Calculated properties

formula & symmetry & theory & result \\
\hline
Mo1 Pd4 Pt1 & P2/m & r2SCAN & product of resistivity and electron mean free path along the least favourable axis 19.8 ×10⁻¹⁶ Ω m² \\
Al11O15N & P1 & r2SCAN & highest longitudinal piezoelectric constant e 0.24 C/m2; maximum d_33 over all directions 1.2 pC/N; maximum shear piezoelectric coefficient d 2.1 pC/N; absolute value of the hydrostatic piezoelectric modulus d_h 0.3 pC/N; highest longitudinal piezoelectric coefficient g 14.7 mV m/N; maximum k_t² 0.2 % \\